Calculated properties

FrInO [Cmce] by r2SCAN+rVV10 => heat of formation -1.25 eV/atom